Calculated properties

[SevenNet-l3i5 (machine-learned potential)] KLiTa2O6 (R32): conventional cell volume (hexagonal axes) = 372.2 Å³, number of formula units Z = 3
[DFT (r2SCAN)] BN (F-43m): conventional cell volume (8 atoms) = 47.04 Å³
[hybrid DFT (HSE06)] Mg8SeSTe6 (Pm): conventional cell volume = 498.6 Å³, number of atoms in the cell = 16, volume per atom = 31.16 Å³
[DFT (r2SCAN)] Ba2FeGa (R3m): conventional cell volume (hexagonal axes, Z = 3) = 466.3 Å³, volume per atom = 38.86 Å³
[r2SCAN+rVV10] CoCuAl2 (Fm-3m): conventional cell volume (Z = 4) = 191.6 Å³
[DFT (r2SCAN)] Sr2ZnAl (R3m): conventional cell volume (hexagonal axes, Z = 3) = 432.2 Å³
[r2SCAN+D4] HgV2O6 (Pbca): conventional cell volume (Z = 4) = 418.7 Å³, volume per atom = 11.63 Å³
[r2SCAN+rVV10] C8H15F6N2P (P21/m): conventional cell volume (Z = 2) = 569.6 Å³, volume per atom = 8.900 Å³
[DFT (r2SCAN)] KGdSeS (P2/m): conventional cell volume (8 atoms) = 225.2 Å³, volume per atom = 28.15 Å³
[hybrid DFT (HSE06)] Pb3ZnSSe3 (Amm2): conventional cell volume (16 atoms) = 450.5 Å³, volume per atom = 28.16 Å³
[MACE-MPA-0 (machine-learned potential)] Cs2CuInBr6 (I4/mmm): conventional cell volume = 707.7 Å³, number of formula units Z = 2
[r2SCAN+rVV10] LaRuF7 (P21): conventional cell volume = 280.1 Å³, number of formula units Z = 2
[DFT (r2SCAN)] SnSiC (I-4m2): conventional cell volume (Z = 4) = 201.5 Å³
[DFT (r2SCAN)] La2NiPt4As3 (P-4m2): conventional cell volume (Z = 1) = 191.4 Å³
[Stillinger-Weber (force field)] Cd5SeTe4 (I-4): conventional cell volume (20 atoms) = 652.7 Å³
[PET-MAD-S 1.6+D3(BJ) (machine-learned potential)] TeAsCl (P63mc): conventional cell volume = 160.5 Å³, number of formula units Z = 2
[DFT (PBEsol)] DyAl (Pm-3m): conventional cell volume (2 atoms) = 45.02 Å³
[DFT (PBE)] 2H-Ag: conventional cell volume = 35.75 Å³, number of atoms in the cell = 2
[DFT (r2SCAN)] VPdGa (F-43m): conventional cell volume = 197.0 Å³, number of formula units Z = 4
[PET-MAD-S 1.6 (machine-learned potential)] Ba2Ga (I4/mcm): conventional cell volume = 528.2 Å³, number of formula units Z = 4
[hybrid DFT (HSE06)] Sc2AlN3 (I4/mmm): conventional cell volume = 125.0 Å³, number of formula units Z = 2
[r2SCAN+D4] BiSb4Te2 (P-3m1): conventional cell volume = 1372 Å³, number of atoms in the cell = 42
[r2SCAN+D3] spinel-type K2Zn(CN)4: conventional cell volume = 1922 Å³, number of formula units Z = 8
[DFT (PBEsol)] NiAs-type TiSb (P63/mmc): conventional cell volume (Z = 2) = 85.20 Å³